- rhombohedral AlB4N3As2 in R3m: PET-MAD-S 1.6 (machine-learned potential) mean atomic volume 10.0 Å^3/atom
- monoclinic PdSeO4 in C2/c: r2SCAN electron effective mass mn* (density of states) 6.5 m_0, electron effective density of states (Nc) at 300 K 4.1e+20 cm^-3, energy offset of the second conduction band from the first 0.00 eV, mh 5.9 m_0, effective hole mass for density of states calculations 11 m_0, Nv at 300 K 8.9e+20 cm^-3
- cubic Ba6HfO8 in Fm-3m, evaluated at temperature T = 300 K: r2SCAN median phonon mean free path for heat conduction 7.1 nm, median heat-carrier speed 2.4 km/s, median phonon scattering time for heat-carrying modes 3.7 ps
- tetragonal TiSn5O12(001) in P-42_1m: r2SCAN surface formation energy 1.71 J/m²
- monoclinic CaICl in C2/m: r2SCAN+rVV10 mean atomic volume 34.2 Å^3/atom
- tetragonal La2FeIn8 in P4/mmm, nickel on the iron site (Ni_Fe), substitution level 1/4: r2SCAN (remark: not the ground state) electronic density of states near the Fermi level (within about 0.4 eV) 0.469 states/eV per atom, DOS spin polarization near EF -8.19 %, highest spin moment of any atom 2.724 μ_B
- trigonal In2TeO6 in P321: HSE06 mean atomic volume 12.3 Å^3/atom
- monoclinic CsRbK2Au2Sb2 in Pm: r2SCAN conduction-band effective mass 0.44 m_0